La5Ni4 (C2/m) was studied in DFT (r2SCAN), where its absorptive part of the interband relative permittivity at 0.5 eV equals 100, its absorptive part of the interband relative permittivity at 0.75 eV equals 56, its absorptive part of the interband relative permittivity at 1 eV equals 41, its absorptive part of the interband relative permittivity at 1.25 eV equals 34, its absorptive part of the interband relative permittivity at 1.5 eV equals 28 and its absorptive part of the interband relative permittivity at 2 eV equals 21.